When PbTaS2 (P63/mmc) is calculated with r2SCAN, the absorption of a small sphere in water (400 to 700 nm) is 17 μm²/μm³ and the absorption of a small sphere in water (700 to 1350 nm) is 9.0 μm²/μm³. When Zr2Pd2AgAuIn2 (P-4m2) is calculated with r2SCAN, the absorption of a small sphere in water (400 to 700 nm) is 15 μm²/μm³ and the absorption of a small sphere in water (700 to 1350 nm) is 6.5 μm²/μm³.